Computed values

Sr2IrO4 (I4/mmm) was studied in OFR2, where its formation energy equals -2.05 eV per atom.